First-principles data

[r2SCAN+DMFT at 600 K with U = 8.5 eV, J = 0.93 eV and a fixed double counting] Pd₃B (space group Pnma, #62), u: 8.5, j: 0.93, double counting: fixed, bands: r2scan, kelvin: 600: smaller of the magnetic-ion shares of the valence and conduction band edge states in DMFT, taken as 0 when no gap exists or a wide band sets it = 0.00 %
[r2SCAN+DMFT at 600 K with a fixed double counting] Ti₃Mn₂H₂ (space group I4/mmm, #139), double counting: fixed, bands: r2scan, kelvin: 600: smaller of the magnetic-ion shares of the valence and conduction band edge states in DMFT, taken as 0 when no gap exists or a wide band sets it = 0.00 %
[r2SCAN+DMFT at 600 K] ZrMoN₂ (space group Pnma, #62): smaller of the magnetic-ion shares of the valence and conduction band edge states in DMFT, taken as 0 when no gap exists or a wide band sets it = 0.00 %
[PBEsol+DMFT at 600 K] Ruddlesden–Popper Sr₃V₂O₇: smaller of the magnetic-ion shares of the valence and conduction band edge states in DMFT, taken as 0 when no gap exists or a wide band sets it = 0.00 %
[PBEsol+DMFT at 600 K with a fixed double counting] TiFeGe (space group P-62m): smaller of the magnetic-ion shares of the valence and conduction band edge states in DMFT, taken as 0 when no gap exists or a wide band sets it = 0.00 %, DMFT average long-lived local moment per Fe atom = 0.99 μ_B
[PBEsol+DMFT at 600 K] ScV₂O₆ (space group Cm, #8): smaller of the magnetic-ion shares of the valence and conduction band edge states in DMFT, taken as 0 when no gap exists or a wide band sets it = 21 %
[PBEsol+DMFT at 600 K] Rb2Mn3S4 (space group Ibam), double counting: following, bands: pbesol, kelvin: 600: smaller of the magnetic-ion shares of the valence and conduction band edge states in DMFT, taken as 0 when no gap exists or a wide band sets it = 39 %
[r2SCAN+DMFT at 600 K with a fixed double counting] MnCoGa (space group I4mm, #107), double counting: fixed, kelvin: 600: smaller of the magnetic-ion shares of the valence and conduction band edge states in DMFT, taken as 0 when no gap exists or a wide band sets it = 0.00 %
[r2SCAN+DMFT at 600 K] CrV₂O₇ (space group I4̄m2, #119), double counting: following, bands: r2scan, kelvin: 600: smaller of the magnetic-ion shares of the valence and conduction band edge states in DMFT, taken as 0 when no gap exists or a wide band sets it = 0.00 %
[r2SCAN+DMFT at 600 K with J = 0.61 eV and a fixed double counting] Heusler Co₂MnGa, j: 0.61, double counting: fixed, bands: r2scan, kelvin: 600: smaller of the magnetic-ion shares of the valence and conduction band edge states in DMFT, taken as 0 when no gap exists or a wide band sets it = 0.00 %
[r2SCAN+DMFT at 600 K with a fixed double counting] FePdAs (space group P4/nmm), double counting: fixed, bands: r2scan, kelvin: 600: smaller of the magnetic-ion shares of the valence and conduction band edge states in DMFT, taken as 0 when no gap exists or a wide band sets it = 0.00 %
[r2SCAN+DMFT at 600 K with a fixed double counting] Ti₃V₂Mn₃ (space group R3m, #160), double counting: fixed, bands: r2scan, kelvin: 600: smaller of the magnetic-ion shares of the valence and conduction band edge states in DMFT, taken as 0 when no gap exists or a wide band sets it = 0.00 %